Computed values

With GGA-PBEsol, we obtain for Co4 Fe5 Mn1 (P4/mmm, #123) an E_f of 0.01 eV atom⁻¹.